r2SCAN meta-GGA gives Ti$_{2}$Cu$_{4}$Zn$_{3}$ [P$\bar{3}$m1, No. 164] a conventional cell volume (9 atoms) of 119.2 Å³ and a volume per atom of 13.24 Å³.
HSE06 hybrid DFT predicts that Ti$_{3}$Al$_{5}$ [Pmmm, No. 47] has a conventional cell volume (8 atoms) of 126.5 Å³.